formula & symmetry & case & method & remark & enthalpy of formation [eV atom⁻¹] \\
\hline
NdTaSbO & P4/nmm, tetragonal & - & SevenNet-l3i5 (machine-learned potential) & - & -1.4 \\
Y$_{3}$PdZn$_{2}$ & P-3m1, trigonal & - & DFT (r2SCAN) & - & -0.6 \\
Sc2Zr3N4 & P-3m1 & - & hybrid DFT (HSE06) & doubtful: it includes the strain energy of another functional's geometry & -1.8 \\
CuInSnTe$_{3}$Se & P1, triclinic & - & optB88-vdW & doubtful: it includes the strain energy of another functional's geometry & -0.2 \\
YSc$_{6}$Se$_{8}$ & Fm-3m, cubic & - & DFT (PBEsol) & - & -1.8 \\
Ta$_{4}$V$_{3}$W & P4/mmm, tetragonal & - & DFT (PBEsol) & - & 0.0 \\
Hf6Sc2In & Immm & - & r2SCAN+SOC & doubtful: it includes the strain energy of another functional's geometry & 0.0 \\
CdZn$_{3}$O$_{4}$ & R-3m, rhombohedral & - & r2SCAN+D4 & doubtful: it includes the strain energy of another functional's geometry & -1.5 \\
CO$_{2}$ & P4$_{2}$/mnm, tetragonal & starting from the P41212 structure & DFT (r2SCAN) & doubtful: it includes the strain energy of another functional's geometry & -1.3 \\
ScIn$_{3}$Te$_{6}$ & R3, rhombohedral & - & r2SCAN+D3(BJ) & doubtful: it includes the strain energy of another functional's geometry & -0.6 \\
Sr$_{2}$CaAg$_{4}$Zn$_{3}$ & P-4m2, tetragonal & - & DFT (r2SCAN) & - & -0.2 \\
LiPt$_{4}$CdP & P4/mmm, tetragonal & - & DFT (r2SCAN) & - & -0.5 \\
Si$_{2}$Te$_{2}$I & P-1, triclinic & - & DFT-LDA & doubtful: it includes the strain energy of another functional's geometry & -0.1 \\
LaPd$_{2}$Sn$_{3}$ & Pbcm, orthorhombic & - & DFT (r2SCAN) & - & -0.7 \\
Mn4Co8Sn3Si & R-3m & - & PET-OMat-S (machine-learned potential) & - & -0.2 \\
Sc$_{4}$SiGeS$_{2}$ & I-4m2, tetragonal & - & DFT (PBEsol) & - & -1.4 \\
Cd$_{2}$Ta$_{2}$O$_{7}$ & Fd-3m, cubic & - & hybrid DFT (HSE06) & - & -2.3 \\
WSeCl3 & C2/m & - & hybrid DFT (HSE06) & - & -0.8 \\
Rb$_{3}$La$_{3}$NpSe$_{8}$ & R-3m, rhombohedral & - & r2SCAN+rVV10 & - & -2.0 \\
Pb$_{4}$GeSi$_{7}$ & P3m1, trigonal & - & DFT (PBEsol) & - & 0.3 \\
MgHfZn$_{2}$ & Cmcm, orthorhombic & - & DFT (r2SCAN) & - & -0.2 \\
BaSrInGa & Amm2 & - & DFT (r2SCAN) & - & -0.5 \\
BiTe$_{2}$Cl$_{4}$ & P-1, triclinic & - & rev-vdW-DF2 & - & -0.8 \\
BaSF & C2/m, monoclinic & - & DFT (r2SCAN) & - & -3.0 \\
Li$_{2}$Zn$_{2}$AsP & Cm, monoclinic & - & vdW-DF2 & - & -0.5 \\
Ba$_{2}$SnSbO$_{6}$ & Fm-3m, cubic & - & hybrid DFT (HSE06) & doubtful: it includes the strain energy of another functional's geometry & -2.2 \\
TiCuAl$_{2}$ & P4/mmm, tetragonal & - & DFT-LDA & - & -0.4 \\
CuP$_{15}$ & P2$_{1}$/c, monoclinic & nonmagnetic calculation & DFT (r2SCAN) & - & -0.1 \\
Ca$_{2}$Au$_{4}$AgSn$_{3}$ & P-4m2, tetragonal & - & r2SCAN-L & doubtful: it includes the strain energy of another functional's geometry & -0.4 \\
HfFe4P12 & Im-3 & - & DFT (r2SCAN) & - & -0.4 \\
Co$_{2}$MnO$_{3}$ & Cmc2$_{1}$, orthorhombic & - & r2SCAN+U & - & -1.5 \\
ZrGe$_{3}$ & Cmcm, orthorhombic & - & DFT (r2SCAN) & - & -0.4 \\